Calculated properties

## BaAl2Ga2 (space group No. 139)
rev-vdW-DF2 results
volume: 22.9 A^3/atom

## TiZn2Si (space group No. 123), +2% (001) biaxial strain
DFT (r2SCAN) results
remark: without LO-TO splitting
highest phonon wavenumber at q = 0 (without LO–TO splitting): 308 1/cm

## Ga2S2Te (space group No. 109)
mBJ results
theoretical lowest direct bandgap: 3.008 eV

## Bi3(TeO6)(BO3) (space group No. 173)
MS2 results
theoretical VBM–CBM gap: 2.96 eV

## CaIrSi3 (space group No. 107)
PBEsol with spin–orbit coupling results
ħω_ph at 50% of cumulative ρ(77 K): 14 meV

## Na3YPa2Te6 (space group C2/m)
r2SCAN+rVV10 results
minimum yttrium–tellurium bond distance d_min: 3.09 Å
minimum protactinium–tellurium bond distance d_min: 3.13 Å
minimum sodium–tellurium bond distance d_min: 3.18 Å

## Cd6SSe2Te3 (space group Pm)
DFT (PBEsol) results
remark: without LO-TO splitting
highest phonon wavenumber at q = 0 (without LO–TO splitting): 258 1/cm

## TcOs2Sb6 (space group No. 58), double counting: fixed, kelvin: 600
PBEsol+DMFT at 600 K with a fixed double counting results
magnetic-ion PDOS normalized to the total DOS at the poorer DMFT gap edge (0 when the gap is absent or determined by a wide band): 0.00 %